- AgGa(SeO₄)₂ (C2/m), 300 K: r²SCAN median speed of heat-carrying phonons along the lowest-κ direction 1.0 km s⁻¹, median phonon scattering time for heat-carrying modes in the direction of poorest heat conduction 1.0 ps
- Bi₈Se₇ (P-3m1): r2SCAN+rVV10 B_0 36 GPa
- ordered ZnIn₀.₇₅Ga₀.₂₅AsTe (Cm): G0W0 with spin-orbit coupling computed energy gap 1.20 eV
- NaHoWO₄(SeO₄) (I-4): r²SCAN (remark: 4f levels left out) energy above the convex hull 0.0 meV atom⁻¹, ρ 6.53 g cm⁻³, formation enthalpy with spin-orbit coupling -2.220 eV/atom